Calculated properties

Task: estimate the DFT (LDA) result for Al4SnFe5 in P4/mmm, no. 123 (remark: another spin order may be lower).
Answer: net magnetic moment 2.29 μB/formula unit

Task: estimate the DFT-r2SCAN result for Mo2ZrO6 in P2_1/c, no. 14.
Answer: total magnetic moment 0.00 μB/formula unit

Q: What does DFT-HSE06 give for MnNa4K2Cl8 in I4/mmm, no. 139 (remark: another spin order may be lower)?
A: The total magnetic moment is 5.00 μB per formula unit.

Q: What does DFT (LDA) give for NiIrCo6 in P-6m2, no. 187 (remark: another spin order may be lower)?
A: The total spin moment is 10.18 μB per formula unit.

Q: What does DFT-r2SCAN give for Co2Y3Si2 in Pbcm, no. 57?
A: The magnetic moment is 0.00 μB per formula unit.

Q: What does r2SCAN+rVV10 give for BiBaCs in P4/nmm, no. 129?
A: The total spin moment per formula unit is 0.00 μB.

Task: estimate the LAK result for AlTiSm2O6 in R-3, no. 148 (remark: another spin order may be lower).
Answer: magnetic moment per formula unit 11.0 μB

Task: estimate the HISS result for InV2Hf3 in Cmmm, no. 65 (remark: another spin order may be lower).
Answer: magnetic moment per formula unit 4.96 μB

Task: estimate the DFT-HSE06 result for BePO2N in Cc, no. 9.
Answer: net moment per formula unit 0.00 μB

Task: estimate the r2SCAN+rVV10 result for RhZn15Te16 in I-43m, no. 217.
Answer: net magnetic moment 0.00 μB per formula unit

Task: estimate the DFT-PBE result for MoMnB4 in Pmmm.
Answer: total magnetic moment per formula unit 0.00 μB

Task: estimate the DFT-r2SCAN result for Mo7C3 in P6_3, no. 173.
Answer: magnetic moment per formula unit 0.00 μB

Q: What does optB86b-vdW give for DyICl2 in C2/m, no. 12 (remark: 4f moments left out)?
A: The total magnetic moment per formula unit is 0.00 μB.

Q: What does r2SCAN+U give for Li2Fe2NbO6 in P1?
A: The total spin moment is 0.00 μB/formula unit.

Task: estimate the HLE17 result for D03 Fe3Ge.
Answer: M_tot per f.u. 7.09 μB

Q: What does SCAN+rVV10 give for Mn3Si2 in R-3m, no. 166 (remark: another spin order may be lower)?
A: The net magnetic moment is 5.19 μB/formula unit.

Task: estimate the r2SCAN+rVV10 result for V2PtTe3 in P3m1, no. 156.
Answer: net magnetic moment 0.04 μB/formula unit

Task: estimate the r2SCAN+rVV10 result for K3P in Fm-3m, no. 225.
Answer: total spin moment 0.00 μB/formula unit

Task: estimate the DFT-r2SCAN result for Fe2MnO3 in Cmmm, no. 65.
Answer: magnetic moment 0.00 μB per formula unit

Task: estimate the r2SCAN+rVV10 result for Sc4Se3S in Cmmm, no. 65.
Answer: magnetic moment 0.00 μB/formula unit

Task: estimate the DFT-HSE06 result for Ni2VSi2 in I4/mmm, no. 139 (remark: another spin order may be lower).
Answer: M_tot per f.u. 1.12 μB

Task: estimate the PBEsol+SOC result for GaCo7 in Fm-3m, no. 225.
Answer: net moment per formula unit 10.39 μB

Task: estimate the DFT-PBEsol result for Bi8AlGa7 in F-43m, no. 216.
Answer: total magnetic moment per formula unit 0.00 μB

Task: estimate the PBE+U result for pyrochlore Hf2Gd2O7 (remark: other calculations of this phase find no net moment).
Answer: total spin moment per formula unit 14.00 μB